Computed values

Calculations on orthorhombic Ti2GeSi3 in C2221 with r²SCAN yield a density of 4.84 g/cm³, an energy above competing phases of 65 meV/atom, a cohesive energy of 5.01 eV/atom and a states at Fermi level of 0.36 per eV per atom.